| compound | space group | theory | result |
|---|---|---|---|
| Pt2PdCu3 | #123 | DFT (PBEsol) | unit cell volume 79.16 Å³; number of atoms in the cell 6 |
| SrAl2O4 | #4 | DFT (r2SCAN) | unit cell volume (28 atoms) 384.3 Å³ |
| Ti5Co2ZnC5 | #123 | DFT (PBEsol) | unit cell volume (Z = 1) 134.7 Å³; volume per atom 10.36 Å³ |
| Ta2NiIrPt2Zn2 | C222 | DFT (PBEsol) | unit cell volume 230.8 Å³; number of atoms in the cell 16 |
| LaMnAgGe2 | #119 | DFT (r2SCAN) | unit cell volume 204.3 Å³; number of atoms in the cell 10 |
| cubic perovskite MgTiO3 | - | WC | conventional cell volume 55.22 Å³; number of formula units Z 1 |
| AgAu2Cu2 | #12 | DFT (r2SCAN) | volume of the unit cell 151.7 Å³; number of formula units Z 2 |
| TaSi2C3 | #156 | DFT (PBEsol) | conventional cell volume 138.5 Å³; number of atoms in the cell 12 |